{"formula": "Li7Cu", "sg": "C2/m", "xc": "LDA", "remark": "doubtful: it includes the strain energy of another functional's geometry", "energy relative to the Cmmm structure [meV/atom]": 1.25}